Computed values

orthorhombic LaNiGa (Pnma) by r²SCAN => net magnetic moment 0.00 μB per formula unit
tetragonal Na2LaNdO4 (I-4m2) by PBEsol (remark: another spin order may be lower) => total magnetic moment 3.00 μB per formula unit
NaBaOsH7 (C2221) by PBEsol => net magnetic moment 0.00 μB/formula unit
massicot (plumbous oxide) by HSE06+D3 => net moment 0.00 μB/formula unit
rhombohedral KNa2PuI6 (R3) by r2SCAN+U => net moment per formula unit 5.0 μB
Bi2MgO6 (P-31m) by r²SCAN => total spin moment 0.00 μB per formula unit
tetragonal Mn2CuGaN (P4/mmm) by WC (remark: not the ground state) => total spin moment 5.70 μB/formula unit
rock-salt cadmium(II) selenide by r2SCANh => magnetic moment 0.00 μB/formula unit
RaZnO2 (P3121) by r²SCAN => magnetic moment 0.00 μB/formula unit
monoclinic PdAg3Co2Sn2 (Pm) by PBE (remark: another spin order may be lower) => magnetic moment per formula unit 3.07 μB
MnGa2Se4 (I-42m) by PBEsol => magnetic moment per formula unit 0.00 μB
tetragonal Ag2FeF6 (P4_2/mnm) by r2SCAN+U => magnetic moment 4.00 μB per formula unit
ZrFeNi6 (P4/mmm) by HISS (remark: another spin order may be lower) => magnetic moment 6.67 μB/formula unit
trigonal Fe3Al2Pb (P-3m1) by WC (remark: another spin order may be lower) => total spin moment 1.02 μB/formula unit
monoclinic Cu2HgGeTe3S (Cm) by r2SCAN+rVV10 => magnetic moment 0.00 μB per formula unit
tetragonal CrMnAl2 (P4mm) by r²SCAN => total spin moment per formula unit 0.7 μB
orthorhombic Cr4OS3I4 (Pmm2) by LDA (remark: another spin order may be lower) => net magnetic moment 12.0 μB per formula unit
tetragonal Li2EuSiS4 (I-42m) by r²SCAN (remark: the magnetic order is undecided) => magnetic moment 7.00 μB/formula unit
rhombohedral In2S3 (diindium trisulfide) (R-3m) by r2SCAN+rVV10 => net magnetic moment per formula unit 0.00 μB
MoBr2Cl2 (C2/m) by r2SCAN+U+rVV10 => total magnetic moment 0.00 μB/formula unit
wurtz-stannite CZSiS by r²SCAN => net magnetic moment 0.00 μB/formula unit
M-type lutetium orthotantalate by HSE06 => magnetic moment 0.00 μB/formula unit
Sr3Sc2O5Br2 (I4/mmm) by r2SCAN+rVV10 => magnetic moment 0.00 μB/formula unit
cubic Tl4AcNp3O12 (Im-3m) by r²SCAN => total magnetic moment per formula unit 0.00 μB
Pr2CuGaO6 (P21/c) by HSE06 (remark: 4f moments left out) => total magnetic moment per formula unit 0.00 μB
hexagonal NaPt3AgB (P6/mmm) by r²SCAN => total spin moment per formula unit 0.00 μB
rhombohedral Ti7Ni6 (R-3m) by r²SCAN => total magnetic moment 3.08 μB per formula unit
trigonal Li2ThF6 (P321) by r2SCAN+rVV10 => net moment 0.00 μB/formula unit
Nb5Ni4P4 (I4/m) by r2SCAN+rVV10 => net magnetic moment per formula unit 0.00 μB
rhombohedral Mg3Rh2Sb4 (R-3m) by r2SCAN+rVV10 => net moment per formula unit 0.00 μB
cubic Y2SiI (Fd-3m) by r²SCAN => magnetic moment per formula unit 0.00 μB
orthorhombic Li3GaGeO5 (Pna2_1) by r²SCAN => net moment 0.00 μB per formula unit